* Sc3SnO (Pm-3m, No. 221): r2SCAN DOS near E_F (about ±0.4 eV) 0.932 states/eV per atom